Compound	Symmetry	Theory	Remark	Magnetic moment [μB per formula unit]
CsSnVSe4	P-1, No. 2	r2SCAN+rVV10	-	0.00
Pt3Co5Pd2	P3m1, No. 156	TPSS	another spin order may be lower	10.96
Ti2TaMo2	I4/mmm	r²SCAN	the magnetic order is undecided	0.79
Na2Tl2Pb	P41212, No. 92	r²SCAN	-	0.00
Mg6Se5S	C2/m, No. 12	r2SCAN+rVV10	-	0.00
titanium monosulfide	Pm-3m, No. 221	PBE	-	0.00
barium iron molybdate	P4/mmm, No. 123	TASK	-	5.23
W3MoSe8	P-6m2	HSE06+D3	-	0.00
Ba3Sr9Bi4Br12	Pmmm	HSE06	-	0.00
LiPtH	P4/mmm, No. 123	vdW-DF-cx	-	0.00
BaHgSe2	Pnma	r2SCAN+rVV10	-	0.00
PtBrCl	R-3m, No. 166	r2SCAN+rVV10	-	0.00